Formula  Space group  System  Method  Remark  Result  experiment
BaP2  P21/c  -  r2SCAN meta-GGA  -  ρ 4.06 g/cm³; decomposition energy ΔE_d (compound minus competing phases) -5 meV atom⁻¹; energy of cohesion 3.94 eV/atom  -
tetragonal Zr8N5  P-4m2  -  r2SCAN meta-GGA  -  mean atomic volume 15.0 Å^3/atom  -
monoclinic KMnSn3O8  Cm  -  r2SCAN+U  -  mean atomic volume 13.2 Å^3/atom  -
tetragonal Ba3GeO5  P4/ncc  (100) surface, Ba termination above O, from the bulk band edges  r2SCAN meta-GGA  -  E_vac − E_CBM -1.65 eV  -
hexagonal stannous sulfide  P6_3mc  -  RPA@r2SCAN  doubtful: it includes the strain energy of another functional's geometry  ΔH_f -0.31 eV/atom  SnS (Pnma): formation enthalpy = -100 kJ/mol (298 K)
tetragonal BaPb2Bi2  I4/mmm  -  r2SCAN+rVV10  -  current spin polarization P (majority minus minority) 0.00 %; RMS Fermi velocity v_F,rms 6.87 10⁵ m/s; minimum directional plasma frequency 3.56 eV; resistivity–mean free path product 21.2 10⁻¹⁶ Ω m²; product of bulk resistivity and mean free path along the most favourable axis 17.0 10⁻¹⁶ Ω m²; resistivity scaling figure of merit ρ_0 × λ (worst axis) 24.1 10⁻¹⁶ Ω m²  -
monoclinic Au3CuAg2  C2/m  uniaxially strained by -1.5% along [010]  r2SCAN+SOC  -  DOS within ~0.2 eV of E_F 0.248 states/eV per atom  -
hexagonal Ba2Ca3Al5Si5  P-6m2  -  r2SCAN meta-GGA  -  Ba-site V_zz -4.21 ×10²¹ V/m²; Ba-site field-gradient asymmetry parameter 0.00; magnitude of e²qQ/h at the Ba site 24.0 MHz; highest zero-field quadrupole resonance frequency of the Ba nuclei 12.0 MHz  -